DFT results

Formula	Symmetry	Case	Method	Remark	Result
perovskite-type GdRh3B	-	-	r²SCAN	-	magnetic moment at the Gd site 7.06 μ_B; magnetic moment at the Rh site -0.29 μ_B
CdHg4Se2Te3	C2/m	-	r²SCAN	-	density of electronic states g(E) within roughly 0.2 eV on either side of the Fermi level 0.408 states/eV per atom
La3Pt7B2	#166	-	r²SCAN	-	5d-projected local density of states at the Fermi level per eV per lanthanum atom 0.48; 4f-projected local density of states at the Fermi level per eV per lanthanum atom 0.082; 5d-projected local density of states at the Fermi level per eV per platinum atom 0.23; 2p-projected local density of states at the Fermi level per eV per boron atom 0.20
La3Co2Si3	#11	-	r²SCAN	-	elastic tensor component C11 129 GPa; elastic tensor component C12 44.9 GPa; elastic tensor component C13 29.3 GPa; elastic tensor component C22 126 GPa; elastic tensor component C23 29.1 GPa; elastic tensor component C33 73.0 GPa
amorphous Tb2O3 on Si(001)	-	-	r2SCAN with hybrid band edges	a learned potential made the glass; this method failed its lab check; 4f levels left out	hole injection barrier 2.46 eV; IPE threshold 2.90 eV
Pd2AsTe	#187	-	r²SCAN	-	ΔEf -0.29 eV atom⁻¹
Ru2InSn	#225	-	r²SCAN	-	imaginary part of the interband dielectric function at 0.5 eV 16; imaginary part of the interband dielectric function at 0.75 eV 5.9; imaginary part of the interband dielectric function at 1 eV 3.8; imaginary part of the interband dielectric function at 1.25 eV 4.8; imaginary part of the interband dielectric function at 1.5 eV 7.9; imaginary part of the interband dielectric function at 2 eV 20
InAl2PAs2	I-4m2	-3% uniaxial strain along [110], other dimensions held	M05	-	theoretical minimum vertical band gap 2.980 eV
RbSc(SO4)2	#164	-	r2SCAN+rVV10	-	crystal density 2.89 g/cm3; energy relative to the most stable decomposition products 16 meV/atom; atomisation energy per atom 5.08 eV atom⁻¹
InS	#160	at a temperature of 600 K	r2SCAN+rVV10	-	median heat-carrier MFP 34 nm; thermal-conductivity-weighted median phonon group velocity 1.9 km/s; median τph (heat carriers) 16 ps
Cr3Si	Pm-3n	-2% biaxial strain in the (111) plane	r²SCAN	doubtful	strain-induced change in total energy 15.46 meV/atom
Mo3Pt2N	P4132	-	r²SCAN	-	net spin moment 0.00 μB per atom
Li5PdZn	#160	-	r²SCAN	-	rms Fermi velocity 7.38 10⁵ m/s; plasma frequency for light polarized along a 5.48 eV; ωp,b 5.48 eV; plasma frequency ωp along c 6.09 eV
CoNiPd4	#65	-	r²SCAN	-	real part of the dielectric function at 633 nm -14; ε″(633 nm) 23
Sc8GeP3Te4	#166	-	r²SCAN	-	wavelength at the reflectance minimum 460 nm; dip reflectivity R_dip 33 %
In2S3	#167	+1.5% shear deformation between [0001] and [1-100]	HSE	-	frequency of the lowest Γ-point optical mode (negative values denote imaginary frequencies) 63.76 cm^-1
Ta4CoSi	I422	-1.6% uniaxial strain along [110]	HSE	-	theoretical band-gap energy 0.00 eV
C14H10CuN4O6S2	#2	-	r2SCAN+rVV10	-	hull distance 263 meV/atom; atomisation energy per atom 5.09 eV atom⁻¹; crystal density 1.85 g/cm3
KLuMgTe3	#63	-	r2SCAN+rVV10	-	magnitude of the Lu quadrupole coupling constant 829 MHz; highest NQR transition frequency for Lu 178 MHz; Mg-site Vzz -0.75 ×10²¹ V/m²; EFG asymmetry (Mg) 0.46; magnitude of the Mg quadrupole coupling constant 3.60 MHz; highest NQR transition frequency for Mg 1.04 MHz
amorphous Ge20Te58S22	-	-	r2SCAN+rVV10	a learned potential made the glass; this method failed its lab check; its conductivities tend to be low	kAF (T = 600 K) 0.128 W m⁻¹ K⁻¹
La3In/CdSe(000-1)	-	-	r²SCAN	-	interfacial energy γ -2.99 J m⁻²
CuFeP2O7	#1	-	HSE	-	magnitude of the largest Fe magnetic moment within atomic spheres 3.44 μ_B; magnitude of the largest Cu magnetic moment within atomic spheres 0.76 μ_B
MgRh4Zn8	#139	-	r²SCAN	-	average QTAIM atomic volume of Mg 6.6 Å^3; average QTAIM atomic volume of Rh 18.9 Å^3; average QTAIM atomic volume of Zn 14.4 Å^3
FeSi4As4	P1	-	r²SCAN	-	longitudinal piezoelectric e constant maximised over direction 0.21 C/m2; maximum longitudinal piezoelectric strain coefficient 1.5 pC/N; largest shear piezoelectric strain coefficient 3.0 pC/N; absolute value of the hydrostatic piezoelectric charge coefficient 0.5 pC/N; highest longitudinal piezoelectric coefficient g 8.3 mV m/N; maximum piezoelectric coupling k² for the thickness mode 0.1 %